Simulation summary

| compound | symmetry | system | method | formation energy [eV] |
|---|---|---|---|---|
| Pt3Hf2Se5Te5 | P1 | neutral Li interstitial (Li_i), 30-site supercell, all Δμ = 0 relative to the elemental phases | r²SCAN+rVV10 | -1.1 |